Simulation summary

* Na2AgSb in Cmcm, hole-type charge carriers: HSE06 with spin–orbit coupling Seebeck coefficient at 600 K and a carrier concentration of 1e+18 cm⁻³ 576 μV K⁻¹, Seebeck coefficient at 600 K and a carrier concentration of 1e+19 cm⁻³ 383 μV K⁻¹, Seebeck coefficient at 600 K and a carrier concentration of 1e+20 cm⁻³ 223 μV K⁻¹, Seebeck coefficient at 600 K and a carrier concentration of 1e+21 cm⁻³ 131 μV K⁻¹
* YRh8P2 in C2/m: r2SCAN mean Bader charge on yttrium atoms 1.85 e, mean Bader charge on rhodium atoms -0.22 e, mean Bader charge on phosphorus atoms -0.04 e
* Ca2Ni4GaSn3 in P-4m2: r2SCAN product of resistivity and electron mean free path along the least favourable axis 21.2 ×10⁻¹⁶ Ω m²
* LaGaOS2(010) surface in Pbcm, S-terminated, with La beneath, from the bulk band edges: r2SCAN surface EA 3.7 eV
* Ta2Cr4Zn3N3 in C2/c: r2SCAN absolute value of the spin moment μS at the Ta site (SOC included) 0.26 μB, absolute value of the spin moment μS at the Cr site (SOC included) 1.76 μB
* MnPd3In in C2/c: r2SCAN g(EF) 0.34 per eV per atom
* Ba2MgRh2 in Immm: r2SCAN ε2 at 0.5 eV excluding the intraband (Drude) term 17, ε2 at 0.75 eV excluding the intraband (Drude) term 19, ε2 at 1 eV excluding the intraband (Drude) term 18, ε2 at 1.25 eV excluding the intraband (Drude) term 16, ε2 at 1.5 eV excluding the intraband (Drude) term 20, ε2 at 2 eV excluding the intraband (Drude) term 16
* TaCu4Zn5 in P4/mmm: r2SCAN volume per atom 13 Å3/atom
* Zn3BeTe4 in I-42m, substitutional fluorine impurity at the tellurium site (F_Te): r²SCAN+rVV10 with HSE06 band edges (+1/−1) charge transition level above the VBM 1.26 eV, (+1/−1) charge transition level below the CBM 1.53 eV, (−1/−2) charge transition level above the VBM 1.99 eV, (−1/−2) charge transition level below the CBM 0.79 eV, (−2/−3) charge transition level above the VBM 2.55 eV, (−2/−3) charge transition level below the CBM 0.24 eV
* PaRuGa2 in P21/m: r2SCAN mean Bader charge on protactinium atoms 1.44 e, mean Bader charge on ruthenium atoms -1.01 e, mean Bader charge on gallium atoms -0.21 e
* ScAlTe3 in Cmc2_1: G0W0 with spin-orbit coupling calculated energy band gap 1.7 eV
* YSnO2N in P63cm: HSE06 calculated energy band gap 3.2 eV
* hexagonal CdS(10-10) with a TiAlN2(001) [rock salt (100)] overlayer: r²SCAN+rVV10 minimum interfacial distance 2.46 Å, interface dipole -3.05 eV
* cubic zirconium oxysulfide: HSE06 high-frequency relative permittivity 6.58, optical refractive index 2.57, birefringence δ 0.000, sub-gap reflectivity R 0.193, electronic polarizability 7.27 Å³ per formula unit
* HoCuS2 in Pnma: r2SCAN density of states effective mass for electrons 2.1 m_e, effective conduction band density of states (300 K) 7.6e+19 per cm³, energy of the next conduction band above the lowest one 0.00 eV, hole mass 1.1 m_e, m*_DOS,h 1.1 m_e, effective DOS Nv (T = 300 K) 3e+19 per cm³
* Nd2Zr3O9 in P-1: r2SCAN formation energy from the elements -3.8 eV atom⁻¹
* Mg(HSeO3)2 (magnesium hydrogen selenite) in P2_1/c: r2SCAN principal EFG component Vzz at the Mg site 0.93 ×10²¹ V/m², ηQ(Mg) 0.65, Mg quadrupolar coupling constant CQ (absolute value) 4.49 MHz, frequency of the uppermost Mg NQR line 1.26 MHz, principal EFG component Vzz at the H site 2.52 ×10²¹ V/m², ηQ(H) 0.15
* Sr(AsF6)2 (strontium hexafluoroarsenate) in I-42d: r2SCAN centroid of the Sr-projected phonon DOS 132 cm^-1, centroid of the As-projected phonon DOS 346 cm^-1, centroid of the F-projected phonon DOS 345 cm^-1
* SrZn2O3 in Immm, interstitial Li: a hydrogen-like model (on r²SCAN's band mass) (remark: a hydrogen-like estimate) depth of the donor charge transition level from the CBM 0.01 eV, min(ET − EV, EC − ET) for the deepest defect level 0.01 eV
* MgO (magnesia) in Fm-3m, nitrogen-vacancy pair (N_O–Va_O): PBE0 Eb for (N_O-Va_O)[+2] formed from N_O[0] + Va_O[+2] (energy released on pairing) 0.27 eV, Eb for (N_O-Va_O)[+1] formed from N_O[−1] + Va_O[+2] (energy released on pairing) 1.21 eV, Eb for (N_O-Va_O)[0] formed from N_O[−1] + Va_O[+1] (energy released on pairing) 0.61 eV, Eb for (N_O-Va_O)[−1] formed from N_O[−1] + Va_O[0] (energy released on pairing) 0.06 eV
* Y2Co2In in Immm: BEEF-vdW formation energy from the elements -0.3 eV atom⁻¹
* TaWO6 in Fm-3m: r2SCAN (remark: metallic, and in good metals electrons carry most of the heat) ratio of bulk to shear moduli (K/G) 2.18, longitudinal sound velocity 7.45 km s⁻¹, vt 3.98 km s⁻¹, Debye sound velocity vD 4.44 km s⁻¹, Debye temperature 544 K, minimal lattice thermal conductivity (k_min) 1.4 W/m·K
* NiCoP4O12 in C2/c: r²SCAN+U largest spin magnetic moment in an atom-centered sphere 2.64 μB, altermagnetic stabilisation energy, min E_other − min EAM -1.0 meV per magnetic atom
* La(CO3)F (lanthanum fluorocarbonate) in P-62m: r2SCAN effective hole mass along the crystallographic c axis 0.89 m_e
* a-Te83Sb17: r²SCAN+rVV10 (remark: a learned potential made the glass; its conductivities tend to be high) Cahill-Pohl minimum thermal conductivity at 300 K 0.23 W/m·K, high-temperature minimum thermal conductivity (Cahill model) 0.23 W/m·K, speed of sound (longitudinal) 2.18 km s⁻¹, vT 1.16 km s⁻¹
* SrLaO2(O2) in Cm: r2SCAN formation energy from the elements -2.5 eV atom⁻¹
* Sc2Zr2FeRuCo2 in I4mm: r2SCAN formation energy from the elements -0.3 eV atom⁻¹
* MgZrN2 in I4_1/amd: AMSET without the carriers' screening of phonons (r²SCAN's bands fitted to HSE06's, with spin-orbit coupling) μp at 600 K from AMSET 19 cm²/Vs, (S²σ)_max for hole doping (AMSET, T = 600 K) 11.8 μW/(cm K²), thermoelectric power from AMSET for 10¹⁹ holes/cm³ at 600 K 370 μV K⁻¹, maximum p-type thermoelectric figure of merit at 600 K (assumed κL) 0.44, hole mobility μh at 600 K along the second-highest-mobility axis (AMSET) 20 cm²/Vs, Fröhlich scattering rate for holes in the pristine material at 600 K 128.8 per ps
* 4Hb-tantalum(IV) sulfide, under biaxial strain of +0.5% in the (0001) plane: LDA electronic density of states near the Fermi level (within about 0.4 eV) 0.533 states/eV per atom
* Ba2Ag4AuZn3 in P-4m2: r2SCAN ε2 at 3 eV excluding the intraband (Drude) term 3.9, ε2 at 5 eV excluding the intraband (Drude) term 3.9
* BaSr2Ca3Si2Cl4 in C2: r2SCAN directional harmonic mean hole mass ⟨1/mh*⟩⁻¹ 0.413 m_e, frequency of the highest optical mode at Γ in the computed cell 291.2 cm^-1, energy of mixing ΔE_mix (reference states: Ba2SrSiCl2 and SrCa2SiCl2, both in space group Immm) 9.281 meV per atom
* Mg2PN3(100) with an Al(100) overlayer: r²SCAN+rVV10 (remark: this method failed a lab check: work of separation) ideal work of separation (W_sep) 1.26 J m⁻²